MnCo2Ni [I-4m2] | r2SCAN | mean atomic volume 11 Å3/atom
Al3PtSr2 [P6_3/mmc] | r2SCAN | mean atomic volume 22 Å3/atom
Sc2YTe4 [C2/m] | r2SCAN | mean atomic volume 31 Å3/atom
Cd2MgBeTe4 [P-42m], (001) in-plane biaxial strain of +0.8% | PBEsol | mean atomic volume 31 Å3/atom